Computed values

When Cr2AlC(0001)/GaP(111)B is calculated with r2SCAN+rVV10 with HSE06 band edges (remark: this method failed a lab check: a barrier's change between two metals on one substrate), the Schottky barrier height for electrons is 1.09 eV and the Schottky barrier height for holes is 1.12 eV.
We ran r2SCAN+rVV10 with HSE06 band edges on Im-3m Cr(111) on P21/m V2O5(001) (remark: this method failed a lab check: a barrier's change between two metals on one substrate) and found that its Schottky barrier height for electrons is 0.29 eV and its Schottky barrier height for holes is 2.55 eV.
When ErS on top of InGaP2(001) is calculated with r2SCAN with HSE06 band edges (remark: this method failed its lab check; 4f levels left out), the Schottky barrier height for electrons is 0.88 eV and the Schottky barrier height for holes is 0.85 eV.
When bcc W(111)/trigonal La2O3(0001) is calculated with r2SCAN+rVV10 with HSE06 band edges (remark: this method failed a lab check: a barrier's change between two metals on one substrate), the Schottky barrier height for electrons is 1.73 eV and the Schottky barrier height for holes is 3.54 eV.
When Al(111)/CuBSe2(110) is calculated with r2SCAN+rVV10 with HSE06 band edges (remark: this method failed a lab check: a barrier's change between two metals on one substrate), the Schottky barrier height for electrons is 1.56 eV and the Schottky barrier height for holes is 0.787 eV.
When the tetragonal zirconia-type HfO2(101)–CoAl(110) interface is calculated with r2SCAN+rVV10 with HSE06 band edges, the Schottky barrier height for electrons is 2.16 eV.
When BeCu on GaN(10-10) is calculated with r2SCAN with HSE06 band edges (remark: this method failed its lab check), the Schottky barrier height for electrons is 1.03 eV and the Schottky barrier height for holes is 2.12 eV.
When a-Ca0.6Al0.4O1.2 in contact with GaN is calculated with r2SCAN with hybrid band edges (remark: a learned potential made the glass; this method failed a lab check: barrier for electrons), the conduction band offset (Ca0.6Al0.4O1.2 relative to GaN) is 1.582 eV.
We ran r2SCAN+rVV10 with HSE06 band edges on Cu3Au(111) on K-ended KMgF3(001) (cubic perovskite structure) and found that its Schottky barrier height for electrons is 5.43 eV.
When TaSi2 on Si(111), with segregated Ga is calculated with r2SCAN with HSE06 band edges (remark: this method failed its lab check), the Schottky barrier height for electrons is 0.56 eV and the Schottky barrier height for holes is 0.56 eV.
When ScRh3 on top of AlN(000-1) is calculated with r2SCAN with HSE06 band edges (remark: this method failed its lab check), the Schottky barrier height for electrons is 1.34 eV and the Schottky barrier height for holes is 4.27 eV.
We ran r2SCAN+rVV10 with HSE06 band edges on Nb3Te4(10-10)/Ba3W2O9(11-20) (remark: this method failed a lab check: a barrier's change between two metals on one substrate) and found that its Schottky barrier height for electrons is 0.70 eV and its Schottky barrier height for holes is 4.23 eV.
When ZrB2(10-11)/RbH(100) is calculated with r2SCAN+rVV10 with HSE06 band edges (remark: this method failed a lab check: a barrier's change between two metals on one substrate), the Schottky barrier height for electrons is 0.667 eV and the Schottky barrier height for holes is 3.23 eV.
We ran r2SCAN+rVV10 with HSE06 band edges on ML α-In2Se3 (tetrahedral In down) contacted by Re(10-10) (remark: the sheet didn't stay whole; this method failed a lab check: a barrier's change between two contacts, against spectra) and found that its Schottky barrier height for electrons is 0.262 eV and its Schottky barrier height for holes is 1.28 eV.
We ran r2SCAN with HSE06 band edges on YPt3 on top of ZnO(0001) (remark: this method failed its lab check) and found that its Schottky barrier height for electrons is 0.02 eV and its Schottky barrier height for holes is 2.48 eV.
We ran r2SCAN with HSE06 band edges on BeCu on top of 6H-SiC(000-1) (remark: this method failed its lab check) and found that its Schottky barrier height for electrons is 1.76 eV and its Schottky barrier height for holes is 1.14 eV.
We ran r2SCAN with HSE06 band edges on Y3Ge5 on ZnTe(110) (remark: this method failed a lab check: a barrier's change between two contacts on one III–V crystal; this method failed a lab check: a barrier's change between two nitrides or other such compounds on Si or Ge) and found that its Schottky barrier height for electrons is 0.75 eV and its Schottky barrier height for holes is 1.21 eV.
When the CdF2(110)–Sb(0001) interface is calculated with r2SCAN+rVV10 with HSE06 band edges, the Schottky barrier height for electrons is 1.60 eV.
We ran r2SCAN with HSE06 band edges on BaSi on top of Si(110), with In segregation (remark: this method failed its lab check) and found that its Schottky barrier height for electrons is 0.59 eV and its Schottky barrier height for holes is 0.53 eV.
When Pm-3m TmTl(111) on P-3m1 SrMg2Sb2(0001) is calculated with r2SCAN+rVV10 with HSE06 band edges (remark: this method failed a lab check: a barrier's change between two metals on one substrate; 4f levels left out), the Schottky barrier height for electrons is 0.61 eV and the Schottky barrier height for holes is 0.69 eV.
When Zr2Cu on β-Ga2O3(010) is calculated with r2SCAN with HSE06 band edges (remark: this method failed its lab check), the Schottky barrier height for electrons is 0.01 eV and the Schottky barrier height for holes is 4.17 eV.
When H in an interstitial site at the interface between TiSi(111) and the Si(001) substrate (1.12×10¹⁴ cm⁻²) is calculated with r2SCAN (remark: an idealized interface; this method failed its lab check), the Schottky barrier height for electrons, φBn is 0.32 eV and the hole Schottky barrier height is 0.46 eV.
We ran r2SCAN+rVV10 with HSE06 band edges on Pm-3m PdCu3(110) on Fm-3m NaI(110) (remark: this method failed a lab check: a barrier's change between two metals on one substrate) and found that its Schottky barrier height for electrons is 1.90 eV and its Schottky barrier height for holes is 2.57 eV.
We ran r2SCAN+rVV10 with HSE06 band edges on MoSi2(001)/ZnIn2Se4(100) (remark: this method failed a lab check: a barrier's change between two metals on one substrate) and found that its Schottky barrier height for electrons is 0.35 eV and its Schottky barrier height for holes is 1.47 eV.
When LaIr5 on top of 6H-SiC(0001) is calculated with r2SCAN with HSE06 band edges (remark: this method failed its lab check), the Schottky barrier height for electrons is 1.49 eV and the Schottky barrier height for holes is 1.42 eV.
When P6/mmm YGa2(10-11) on F-43m GaAs(110) is calculated with r2SCAN+rVV10 with HSE06 band edges (remark: this method failed a lab check: a barrier's change between two metals on one substrate), the Schottky barrier height for electrons is 0.25 eV and the Schottky barrier height for holes is 1.06 eV.
When TiGa3(001)/CdZnTe2(100) [zincblende (110)] is calculated with r2SCAN+rVV10 with HSE06 band edges (remark: this method failed a lab check: a barrier's change between two metals on one substrate), the Schottky barrier height for electrons is 0.489 eV and the Schottky barrier height for holes is 1.04 eV.
When SmRh(110)/Sr2SnS4(010) is calculated with r2SCAN+rVV10 with HSE06 band edges (remark: this method failed a lab check: a barrier's change between two metals on one substrate; 4f levels left out), the Schottky barrier height for electrons is 0.32 eV and the Schottky barrier height for holes is 3.26 eV.